- WBaN3 [C2/m]: r2SCAN with spin–orbit coupling valence-band spin splitting 0.00 meV, linear-in-k valence-band spin-splitting parameter 0.00 eV Å, spin-orbit-induced spin splitting in the conduction band 0.00 meV, conduction-band spin-splitting coefficient α 0.00 eV Å
- aktashite (Hg3Cu6As4S12), Se_As, 9b site (0.17, 0.12, 0.99): r2SCAN with HSE06 band edges (remark: further charges may be stable) zero-phonon line for hole capture in charge state -1 0.69 eV, E_rel (h⁺ capture at q = -1) 0.20 eV, mean phonon energy E_ph for capture of a hole by the -1 charge state 17 meV, classical activation barrier to radiationless hole capture at a centre of charge -1 0.32 eV, PL band maximum ħω_max for radiative capture of a VBM hole in charge state -1 0.50 eV, full width at half maximum of the emission band at room temperature for hole capture at charge -1 0.24 eV
- Au4Sr2Ge3Sb [P-4m2]: DFT-r2SCAN average partial charge on strontium by Bader partitioning 1.46 e, average partial charge on gold by Bader partitioning -0.82 e, average partial charge on germanium by Bader partitioning 0.10 e, average partial charge on antimony by Bader partitioning 0.08 e
- Sn2CaSb [P4/mmm], biaxial ε_∥ = -4.5%, (001) plane: MS-B86bl density of states within about 0.2 eV of the Fermi energy 0.490 states/eV per atom, direction-averaged in-plane stress σ_ip (positive for tension) -3.713 GPa
- diamond (carbon), (O_C–As_C) defect complex: DFT-HSE06 (remark: As_C–O_C(0) has rearranged away from the named sites) pairing energy for As_C^{+} + O_C^{-} → (As_C–O_C)^{0} (isolated defects minus complex) 3.78 eV
- CdZn4Te4S [Imm2], S vacancy, in the growth that favours it most: r2SCAN+rVV10 with HSE06 band edges formation energy at the VBM for charge state +2 0.45 eV, formation energy at the VBM for charge state +1 1.37 eV, formation energy at the VBM for charge state 0 1.26 eV, formation energy at the VBM for charge state -1 2.84 eV, formation energy at the VBM for charge state -2 4.47 eV
- Al3Sc5N8 [R-3m]: DFT-PBEsol Debye temperature (elastic) 923.5 K
- PdTeSe [Pmn2_1]: DFT-HSE06 calculated band gap 0.00 eV
- Al5CoFe2 [P4/mmm]: DFT-r2SCAN modulus of elasticity in shear 114 GPa, Young modulus 278 GPa
- TlTbF4 [P3m1]: DFT-HSE06 (remark: 4f levels left out) calculated minimum direct energy gap 5.29 eV
- V3Sn2Fe3Li4O16 [P1]: r2SCAN+U Fe 3d electron count per atom (filled states) 5.6, band center ε_3d − E_VBM of occupied Fe states -6.92 eV, Sn 5s electron count per atom (filled states) 0.6, band center ε_5s − E_VBM of occupied Sn states -7.75 eV, Sn 5p electron count per atom (filled states) 0.9, band center ε_5p − E_VBM of occupied Sn states -5.37 eV
- SnHf2S2Se4 [P3m1], -1% [11-20] uniaxial strain: HSE06+D3(BJ) calculated band gap 0.83 eV
- Ba2Mg4PdPt [Pm]: HSEsol density of states within about 0.4 eV of the Fermi energy 0.463 states/eV per atom
- ZrCo [Pnma]: DFT-r2SCAN (remark: The state that began with all its spins parallel has lost its moments, and lies 24 meV per spin above this order in r2SCAN, which is far less than parallel spins do in the model. So its spins don't follow the model, and none of these values can be relied on) AFM ordering temperature (T_N) 194 K, mean-field critical temperature 256 K
- Fe4SrSi6 [I-42m]: DFT-r2SCAN calculated band gap 0.00 eV
- PtCo8 [I4/mmm]: DFT-r2SCAN Fermi-level density of states g(E_F) in the presence of SOC 0.73 per eV per atom, E_coh (SOC) 4.70 eV per atom
- CuCo2As2O8 [P-1]: r2SCAN+U energy separation to the next valence band of the same spin 0.14 eV
- MgCu7 [Fm-3m]: DFT-r2SCAN C11 162 GPa, C12 121 GPa, C44 80.8 GPa
- TiAg2Te3O12 [C2/m]: DFT-r2SCAN (remark: has imaginary modes) optical permittivity ε_opt 4.15, n 2.04, birefringence δ 0.144, reflectivity below the band gap 0.117, α_el 31.8 Å³ per formula unit, highest LO frequency of the IR-active modes 825 cm-1
- Bi2GeS4 (0001) surface [R-3m]: r2SCAN+D4 surface ionization energy 6.29 eV
- Mg2ZnAs2 [P3m1]: DFT-r2SCAN ΔH_f -0.60 eV per atom
- PtTe [R-3m]: DFT-r2SCAN ΔH_f -0.34 eV per atom
- In2RuFeSc2 [Amm2], +1.2% [100] uniaxial strain: DFT-HSE06 (remark: doubtful: the k-points may have missed a band edge, or a crossing of bands) calculated band gap 0.73 eV
- Zr6Fe7 [R-3m]: DFT-r2SCAN nearest-neighbour Fe–Fe distance 2.52 Å, nearest-neighbour Zr–Zr distance 2.81 Å, d_NN(Zr–Fe) 2.86 Å